DFT results

According to HSE06, monoclinic SrVSiO$_5$ [C2/c] has a computed smallest valence-to-conduction band separation at the same k-point of 2.38 eV.
According to r2SCAN+D4, orthorhombic Rb$_2$K$_3$NaO$_2$Te [Pmm2] has a conduction-band effective mass of 0.46 m_0.
According to r2SCAN, monoclinic Sr$_2$Os$_3$B$_5$ [C2] has a C$_{abs}$/V of a small sphere in water (400–700 nm) of 11 μm²/μm³ and a C$_{abs}$/V of a small sphere in water (700–1350 nm) of 6.7 μm²/μm³.
At the r2SCAN level, orthorhombic V$_2$ReSi [Ama2] shows an average QTAIM atomic volume of V of 9.8 Å^3, an average QTAIM atomic volume of Re of 17.9 Å^3 and an average QTAIM atomic volume of Si of 14.4 Å^3.
According to r2SCAN+rVV10 with HSE06 band edges, the cubic ZnSe(110)/cubic CrN(100) interface has a VBO (ZnSe − CrN) of -0.24 eV and a CBO (ZnSe − CrN) of 0.48 eV.
According to r2SCAN+rVV10, a (100)-oriented surface of orthorhombic RbIO$_2$F$_2$ (rubidium difluoroiodate) [Pca2$_1$] (4.2 Å slab) has a surface EA of 2.4 eV.
According to r2SCAN+rVV10 shifted to the HSE06 gap, tetragonal NbP$_2$Se$_8$ [P$\bar{4}$n2] has a computed absorption threshold measured from the band-gap energy of 0.11 eV, an E$_{onset}$ (direct absorption, α = 10/μm) of 2.71 eV, a direct absorption coefficient at 589 nm of 4.9 per μm and an ideal solar cell efficiency η (thickness L = 0.5 μm, direct absorption) of 24.3 %.
According to HSE06, the point defect B$_{O}$ in polar orthorhombic zirconium(IV) oxide (4a (0.23, 0.96, 0.75)) has an E(3+/+) - E$_{VBM}$ of 3.94 eV and an E$_{CBM}$ - E(3+/+) of 1.57 eV.
At the r2SCAN level, tetragonal Y$_4$ZnGa$_3$ [P4/mmm] shows a computed E$_g$ of 0.0 eV.
According to r2SCAN+U, VOF [Pnma] has a n(V 3d) per atom summed over filled states of 3.0, a barycentre of the filled part of the V 3d band referenced to the valence band edge E$_v$ of -2.44 eV, a n(O 2p) per atom summed over filled states of 5.0, a barycentre of the filled part of the O 2p band referenced to the valence band edge E$_v$ of -4.26 eV, a n(F 2p) per atom summed over filled states of 5.6 and a barycentre of the filled part of the F 2p band referenced to the valence band edge E$_v$ of -6.08 eV.
According to PBEsol, the (11$\bar{2}$0) hexagonal Ba$_2$TlPCl$_2$ surface [P$\bar{6}$m2] (6.7 Å slab) has a surface EA of 2.6 eV.
At the r2SCAN level, pyrochlore Y$_2$Pt$_2$O$_7$ (at T = 300 K) shows a cubic-to-harmonic force ratio in percent at classical thermal displacements of 12, a four-phonon percentage of the total scattering rate of heat-carrying phonons of 3 and a coherence contribution to lattice thermal conductivity in percent of 2.
At the B3LYP level, GaCl [C2/m] (+2.4% shear strain between [100] and [010]) shows a computed smallest direct gap of 1.711 eV.
At the r2SCAN+rVV10 shifted to the HSE06 gap level, CsTlSnBr6 [P312] shows a zero-frequency electronic refractive index of 1.82, an ε$_∞$ of 3.32, a n at 589 nm of 1.89, a double refraction at long wavelengths of 0.046, a 589 nm birefringence of 0.062 and an Abbe number (ν$_d$) of 11.
According to r2SCAN with spin–orbit coupling, Bi4MnS7 [C2/m] has a MAE per unit volume of 0.32 MJ/m³ and an E$_{MAE}$ of 0.59 meV per magnetic atom.
According to r2SCAN, amorphous In38Zn37Al25 oxide (remark: a learned potential made the glass) has a static dielectric constant ε$_0$ of 12.187.
At the Boltzmann equation in r2SCAN+rVV10 level, beta-cadmium indium selenide [I$\bar{4}$] shows a fractional contribution of intermode tunnelling to κ$_{ph}$ at T = 300 K from the phonon Boltzmann equation in r2SCAN of 1.50 %, a κ$_{ph}$ anisotropy ratio (max/min, 300 K, r2SCAN-BTE) of 1.27, a minimum over directions of the lattice thermal conductivity κ$_l$ at 300 K from r2SCAN Boltzmann transport of 3.34 W m-1 K-1, a mean relative phonon linewidth at 300 K (BTE, r2SCAN) of 1.10 %, a Tr(κ$_L$)/3 at 300 K from DFT (r2SCAN) and the Boltzmann transport equation of 3.63 W m-1 K-1 and a r²SCAN+rVV10 κ$_l$,avg at T = 300 K and grain size d = 20 nm of 1.15 W m-1 K-1.
At the PBEsol+SOC level, In2NAs [P-4m2] shows a N(E) within ~0.2 eV of E$_F$ of 0.173 states/eV per atom and a ⟨v$_F$⟩ of 2.687 10⁵ m/s.
At the PET-OMat-S (machine-learned potential) level, tetragonal Fe$_6$ZnSi [P4/mmm] (remark: doubtful: it relaxed to a cell whose proportions differ from the given one's by over 8%) shows a V/N of 11 Å³/atom.
At the r2SCAN+U and HSE06 level, Mg2InMoO6 [P1] (remark: signs depend on the cell's orientation) shows a piezoelectric tensor component e$_{11}$ of 0.19 C m⁻², a piezoelectric tensor component e$_{12}$ of 0.61 C m⁻², a piezoelectric tensor component e$_{13}$ of 0.26 C m⁻², a piezoelectric tensor component e$_{14}$ of -0.01 C m⁻², a piezoelectric tensor component e$_{15}$ of 0.75 C m⁻² and a piezoelectric tensor component e$_{16}$ of -0.41 C m⁻².
At the r2SCAN+rVV10 shifted to the HSE06 gap level, monoclinic NpB$_2$O$_6$ [C2] shows an E$_{onset}$ (direct absorption, α = 1/μm) of 5.05 eV, a computed absorption threshold measured from the band-gap energy of 1.41 eV, an E$_{onset}$ (direct absorption, α = 10/μm) of 5.27 eV, a direct absorption coefficient at 589 nm of 0.00 per μm and an ideal solar cell efficiency η (thickness L = 0.5 μm, direct absorption) of 0.0 %.
According to r2SCAN+rVV10 shifted to the HSE06 gap, trigonal CdZnTeSe [P3m1] has a computed absorption threshold measured from the band-gap energy of 0.05 eV, an E$_{onset}$ (direct absorption, α = 10/μm) of 3.20 eV, a direct absorption coefficient at 589 nm of 3.1 per μm and an ideal solar cell efficiency η (thickness L = 0.5 μm, direct absorption) of 21.0 %.
At the r2SCAN+rVV10 level, amorphous Ge23Se46S31 (remark: a learned potential made the glass; this method failed its lab check; its conductivities tend to be low) shows a vibrational thermal conductivity at 100 K in the Allen–Feldman model of 0.122 W m-1 K-1, a vibrational thermal conductivity at 150 K in the Allen–Feldman model of 0.130 W m-1 K-1, a vibrational thermal conductivity at 200 K in the Allen–Feldman model of 0.134 W m-1 K-1, a vibrational thermal conductivity at 250 K in the Allen–Feldman model of 0.136 W m-1 K-1, a vibrational thermal conductivity at 400 K in the Allen–Feldman model of 0.139 W m-1 K-1 and a vibrational thermal conductivity at 500 K in the Allen–Feldman model of 0.140 W m-1 K-1.
According to HSE06, RbCdTiCl6 [Cc] has a computed smallest valence-to-conduction band separation at the same k-point of 2.73 eV.